Calculated properties

PBEsol+DMFT gives Nb5Si3 [I4/mcm] an electronic specific heat coefficient of 8.216 mJ/(mol K²).
r2SCAN gives Mo2 Nb2 V3 [R-3m, #166] an energy above the convex hull of 67 meV/atom, a cohesive energy (E_coh) of 5.49 eV/atom, a Fermi-level density of states of 0.92 per eV per atom, a bare linear specific-heat coefficient γb of 15.26 mJ/(mol K²) and a mass density of 8.18 g cm⁻³.
PBEsol+DMFT predicts that ordered Ta0.5Nb0.5Si2 [Cm, #8] has an electronic specific heat coefficient of 4.626 mJ/(mol K²).
Measurements on Cr3 P1 (tetragonal, I-4) find a density of 6.2 g/cm³. r2SCAN predicts that Cr3 P1 [Pm-3n, #223] has an energy above the convex hull of 128 meV/atom, a cohesive energy (E_coh) of 3.64 eV/atom, a Fermi-level density of states of 0.65 per eV per atom, a bare linear specific-heat coefficient γb of 6.12 mJ/(mol K²) and a mass density of 7.16 g cm⁻³.
r2SCAN predicts that Ge2 Mg1 Pd1 Sr1 [I-4m2, #119] has an energy above the convex hull of 14 meV/atom, a cohesive energy (E_coh) of 3.71 eV/atom, a Fermi-level density of states of 0.30 per eV per atom, a bare linear specific-heat coefficient γb of 3.55 mJ/(mol K²) and a mass density of 5.81 g cm⁻³.
PBEsol predicts that As1 Ba1 Cu1 [P-6m2, #187] has a lowest optical phonon frequency at Γ (imaginary shown as negative) of 99.99 cm^-1, an orientation-averaged linear thermal expansion coefficient αL(300 K) of 14.66 10⁻⁶/K, an in-plane (⊥ c) coefficient of linear thermal expansion at 300 K of 12.30 10⁻⁶/K, a linear expansion coefficient α∥c at 300 K of 19.38 10⁻⁶/K, a Grüneisen constant γ at 300 K of 1.546 and a constant-pressure heat capacity at 300 K of 73.98 J/(mol K).
PBEsol+DMFT predicts that Co4 Sb1 Sc5 [P4/mmm, #123] has an electronic specific heat coefficient of 18.12 mJ/(mol K²).
PBEsol+DMFT predicts that Nb2W [I4/mmm] has an electronic specific heat coefficient of 7.890 mJ/(mol K²).
r2SCAN+rVV10, harmonic, at constant volume gives ordered AgTe0.5S1.5 [Cc, #9] a harmonic vibrational heat capacity at 298 K calculated with r2SCAN of 70.2 J/(mol K).
r2SCAN gives CaNi2GeP [I4mm] an energy above the convex hull of 0.0 meV/atom, a cohesive energy (E_coh) of 4.48 eV/atom, a Fermi-level density of states of 0.58 per eV per atom, a bare linear specific-heat coefficient γb of 6.85 mJ/(mol K²) and a mass density of 5.70 g cm⁻³.
PBEsol+DMFT gives As1 Co1 Fe1 La1 N1 [Cmc21, #36] an electronic specific heat coefficient of 26.685 mJ/(mol K²).
r2SCAN+rVV10 predicts that amorphous Si45N30C25 at 2.381 g/cm³ (remark: a learned potential made the glass) has a vibrational entropy at 300 K of 1.32 k_B per atom and a zero-point energy (ZPE) of 101 meV/atom.